Calculated properties

[HSE06] Zn4CdTe5 (R3m, No. 160): unit cell volume (hexagonal axes) = 906.8 Å³, number of formula units Z = 3, volume per atom = 30.23 Å³
[SCAN+rVV10] Ba3PtAu2P3 (R32): unit cell volume (hexagonal axes) = 665.6 Å³, number of formula units Z = 3
[r²SCAN] WMo2Si6 (C222): unit cell volume (18 atoms) = 239.9 Å³
[r²SCAN+rVV10] InNb8Na (P4mm, No. 99): unit cell volume = 585.9 Å³, number of atoms in the cell = 30
[SOGGA11] Al2Ag4TiSc (P4/mmm, No. 123): unit cell volume = 143.2 Å³, number of formula units Z = 1
[PBEsol] Li4Ti2SiGeO10 (P-4m2): unit cell volume = 187.3 Å³, number of atoms in the cell = 18, volume per atom = 10.40 Å³
[r²SCAN] ZnCo2Nb (Fm-3m, No. 225): unit cell volume (Z = 4) = 207.8 Å³
[SCAN] CoNb (P2/m, No. 10): unit cell volume = 82.53 Å³, number of atoms in the cell = 6
[PBE] TaSi7C8 (P3m1): unit cell volume = 175.6 Å³, number of atoms in the cell = 16
[r²SCAN] AuSr2P (Fm-3m, No. 225): unit cell volume = 424.9 Å³, number of formula units Z = 4
[HSEsol] Hf3Zr3Ru4Ir2 (P4/mmm): unit cell volume = 201.2 Å³, number of formula units Z = 1
[PBE] Zn4HgS5 (R3m, No. 160): unit cell volume (hexagonal axes) = 651.3 Å³, number of atoms in the cell = 30
[GFN1-xTB (tight binding)] Al5P2As3 (R3m, No. 160): unit cell volume (hexagonal axes, 30 atoms) = 644.7 Å³
[r²SCAN] Hf4KRbSb4ON (P2/m, No. 10): unit cell volume (Z = 1) = 292.0 Å³
[PBE+D3(BJ)] CdPtCl6 (R-3m): unit cell volume (hexagonal axes) = 700.1 Å³, number of atoms in the cell = 24
[PBEsol] AuTa4C2As (P-6m2, No. 187): unit cell volume (8 atoms) = 113.9 Å³, volume per atom = 14.24 Å³